Mg2SiO4 (Imma) by PBEsol -> conventional cell volume 271.1 Å³, number of atoms in the cell 28
LuSc2N3 (P-3m1) by PBEsol -> conventional cell volume 70.69 Å³, number of formula units Z 1, volume per atom 11.78 Å³